DFT results

Formula  Space group  Theory  Lattice vibrational free energy at 50 K [meV atom⁻¹]  Lattice vibrational free energy at 100 K [meV atom⁻¹]  Lattice vibrational free energy at 200 K [meV atom⁻¹]  Lattice vibrational free energy at 298 K [meV atom⁻¹]  Lattice vibrational free energy at 600 K [meV atom⁻¹]  Lattice vibrational free energy at 1000 K [meV atom⁻¹]
HfSnO4  I41md  DFT-r2SCAN  67  66  57  41  -45  -213